Task: estimate the r2SCAN+D3(BJ) result for TiSSe [P63mc].
Answer: unit cell volume 124.3 Å³ and number of atoms in the cell 6

Q: What does rev-vdW-DF2 give for MnPS3 [C2/m, no. 12]?
A: The unit cell volume (Z = 4) is 398.8 Å³.

Q: What does r2SCAN+rVV10 give for Rb2CaMgBi2 [Pccm, no. 49]?
A: The volume of the conventional unit cell is 463.0 Å³ and the number of atoms in the cell is 12.

Task: estimate the LDA result for AuSe [C2/m, no. 12] (remark: doubtful: it relaxed to a cell whose proportions differ from the given one's by over 8%).
Answer: unit cell volume (8 atoms) 168.3 Å³